{"formula": "amorphous SiO2/largely crystalline HfO2 with an oxide layer of 50% Sn and 50% Zr", "xc": "r2SCAN with HSE06's opening", "remark": "a learned potential made the glass", "theoretical slab gap [eV]": 4.071}
{"formula": "monoclinic CsYInTe3", "sg": "No. 11", "xc": "r2SCAN+rVV10", "theoretical band gap [eV]": 0.00}
{"formula": "a-SiTiMgOxNy (Si:Ti:Mg = 85:8:7, O:N = 67:33)", "xc": "a learned potential", "density [g/cm³]": 2.669, "number density [atoms/nm³]": 77.882, "mean coordination of the cations": 4.105}
{"formula": "hexagonal BaBe3O4", "sg": "No. 182", "xc": "r²SCAN", "formation energy [eV/atom]": -2.94}